Simulation summary

Compound	Space group	Method	Result
orthorhombic MoS8W3	Imm2	GFN1-xTB (tight binding)	conventional cell volume 411.8 Å³; number of formula units Z 2
monoclinic Sb2Sc6SeTe3	C2/m	DFT-r2SCAN	volume of the conventional unit cell 592.1 Å³; number of atoms in the cell 24; volume per atom 24.67 Å³
cubic Al2NbTa	Fm-3m	DFT-PBEsol	unit-cell volume 261.8 Å³; number of formula units Z 4; volume per atom 16.36 Å³
tetragonal B2MgO4	I-4	DFT-r2SCAN	volume of the conventional unit cell (14 atoms) 115.8 Å³